Calculated properties

1. ScNi5Al7 (Imm2, no. 44): r2SCAN zz component of the Sc electric-field-gradient tensor in its principal axis system -0.59 ×10²¹ V/m², ηQ(Sc) 0.91, size of the Sc NMR quadrupolar coupling CQ 3.14 MHz, highest zero-field quadrupole resonance frequency of the Sc nuclei 0.613 MHz
2. BaCa2Bi2 (P-3m1, no. 164), at 300 K: r²SCAN+rVV10 κ_lat 3.0 W/m-K, monoisotopic lattice thermal conductivity 3.0 W/m-K, lattice thermal conductivity at a grain size of 100 nm 2.0 W/m-K, lattice component of thermal diffusivity 3.0 mm²/s, CV/V 1.01 MJ/(m³ K), Cv-weighted anharmonic phonon linewidth as % of frequency 1.2
3. AgNi2AsO6 (R3, no. 146), neutral V_As defect, 40-atom cell: PBEsol total magnetization of the cell 7.074 Bohr magnetons, largest single-site spin moment (m_max) 1.378 Bohr magnetons
4. PbYMn2Te8 (Pmma, no. 51), wavelength: 633, thickness: 10: r²SCAN+rVV10 a* − b* 17
5. monoclinic sodium antimony disulfide (C2/c, no. 15), Yb_Na defect, in the growth that favours it most: r²SCAN with HSE06 band edges (remark: further charges may be stable) E_form (EF at midgap) 0.59 eV
6. LaPdIn2Si (Imm2): HSE06 minimum optical phonon frequency ω_min at the Γ point (imaginary modes negative) 38.87 cm⁻¹
7. NiZnGa (Amm2, no. 38): r2SCAN imaginary part of the interband dielectric function at 3 eV 13, imaginary part of the interband dielectric function at 5 eV 8.7
8. Ni3VSeS3 (R3m): r2SCAN Ni local moment 0.76 Bohr magnetons, Se local moment 0.10 Bohr magnetons, S local moment 0.09 Bohr magnetons
9. V2Pd8Pt (C2/m, no. 12): r2SCAN computed VBM–CBM gap 0.00 eV
10. Mg3Bi (P63/mmc, no. 194): r2SCAN spectral reflectance R(λ) at 450 nm 69 %, spectral reflectance R(λ) at 550 nm 68 %, spectral reflectance R(λ) at 633 nm 66 %, spectral reflectance R(λ) at 650 nm 69 %
11. PbCu3V2O8Cl2 (Ibam, no. 72): r²SCAN+U maximum spin moment within an atomic sphere 0.72 Bohr magnetons, energy of the lowest competing magnetic order relative to the lowest altermagnetic order -0.3 meV per magnetic atom
12. SmPdSn (Pnma, no. 62): r2SCAN ΔEf -0.99 eV per atom
13. Sc7Sn3N2 (Cmmm, no. 65): r2SCAN zz component of the N electric-field-gradient tensor in its principal axis system 1.03 ×10²¹ V/m², ηQ(N) 0.94, size of the N NMR quadrupolar coupling CQ 0.507 MHz, highest zero-field quadrupole resonance frequency of the N nuclei 0.500 MHz
14. ε-Fe2N-type ditungsten carbide: r2SCAN density of states at the Fermi energy 0.54 per eV per atom
15. K2SbB3O8 (P21/c, no. 14): r2SCAN RMS atomic displacement (K, a axis, 298 K) 0.118 angstrom, b-axis RMS displacement of K at 298 K 0.124 angstrom, r.m.s. amplitude of thermal vibration of K along the c-axis at T = 298 K 0.126 angstrom, RMS atomic displacement (Sb, a axis, 298 K) 0.057 angstrom, b-axis RMS displacement of Sb at 298 K 0.068 angstrom, r.m.s. amplitude of thermal vibration of Sb along the c-axis at T = 298 K 0.075 angstrom
16. Rb2NaHgCl5 (Cmc21, no. 36): r²SCAN+rVV10 computed minimum direct energy gap 2.95 eV, computed fundamental gap including spin–orbit effects 2.86 eV
17. PtAl(100) [P213] deposited on NbAs(001) [I41md]: r²SCAN+rVV10 shortest interatomic distance across the interface 2.68 angstrom
18. AsIF3 (Pc, no. 7): HSE06 computed fundamental gap including spin–orbit effects 0.00 eV
19. BiScSe2 (R-3m): r²SCAN+rVV10 CIELAB lightness 68, CIE a* 3, colour coordinate b* -7, colour coordinate C* (CIELAB) 8
20. Fe6RhPt (P4/mmm, no. 123): r2SCAN Fe 3d orbital occupancy per atom 6.7, barycentre of the filled part of the Fe 3d band referenced to the Fermi energy -2.96 eV, Rh 4d orbital occupancy per atom 8.4, barycentre of the filled part of the Rh 4d band referenced to the Fermi energy -3.42 eV, Pt 5d orbital occupancy per atom 9.0, barycentre of the filled part of the Pt 5d band referenced to the Fermi energy -4.50 eV
21. Ba2SrO3(10-11) surface (P-3m1, no. 164), a half layer of O termination above Ba, O and Sr, from the bulk band edges: r2SCAN CBM depth below vacuum 0.83 eV
22. NaBaPdH3 (P63/mmc, no. 194): r2SCAN single-crystal elastic constant C11 75.6 GPa, single-crystal elastic constant C12 25.2 GPa, single-crystal elastic constant C13 15.2 GPa, single-crystal elastic constant C33 81.8 GPa, single-crystal elastic constant C44 4.2 GPa
23. CuBO2 (I-42d, no. 122): r2SCAN (remark: signs depend on the cell's orientation) electrooptic constant r63 4.36 pm/V, electrooptic constant r41 1.19 pm/V
24. LaBiCu2O2S2 (P4mm): r2SCAN S 3p orbital occupancy per atom 4.9, occupied S 3p band center relative to the valence band maximum -3.71 eV
25. Cu6InSn (Pmm2, no. 25): r2SCAN atomic volume 13.9 Å3/atom
26. MgHg2Zn3Te6 (P3m1), -2.4% uniaxial strain along [0001]: HSE06 lattice parameter along the a axis 4.501 angstrom, c 21.56 angstrom, volumetric mass density 6.088 g/cc, nearest-neighbor distance averaged over all atoms 2.699 angstrom, shortest Hg–X distance (X in the first shell) 2.789 angstrom, maximum distance from Hg to its first-shell neighbors 2.801 angstrom
27. Sc2Pd4GeSi (Amm2, no. 38): r2SCAN spectral reflectance R(λ) at 450 nm 48 %, spectral reflectance R(λ) at 550 nm 50 %, spectral reflectance R(λ) at 633 nm 49 %, spectral reflectance R(λ) at 650 nm 49 %
28. RuAg2S2F4 (C2/m, no. 12): LDA ΔEf -1.24 eV per atom
29. CuGa2SeS3 (P1, no. 1): r2SCAN average partial charge on copper by Bader partitioning 0.63 e, average partial charge on gallium by Bader partitioning 1.24 e, average partial charge on selenium by Bader partitioning -0.60 e, average partial charge on sulfur by Bader partitioning -0.84 e
30. Fr2Ga2As2O (C2/m, no. 12): r²SCAN+rVV10 Ga–O nearest-neighbor distance 1.87 angstrom, Ga–As nearest-neighbor distance 2.52 angstrom, Fr–O nearest-neighbor distance 3.29 angstrom
31. Sr3WO6 (R-3), at 300 K: r2SCAN frequency at 50% cumulative lattice thermal conductivity 46 cm⁻¹, frequency at 90% cumulative lattice thermal conductivity 104 cm⁻¹
32. Y2FeAgC (P4/mmm): r2SCAN (remark: metallic, and in good metals electrons carry most of the heat) bulk/shear modulus ratio 1.78, vl 5.26 km s⁻¹, transverse acoustic velocity 2.98 km s⁻¹, average elastic wave velocity vm 3.31 km s⁻¹, ΘD 371 K, theoretical minimum κL 0.88 W/m-K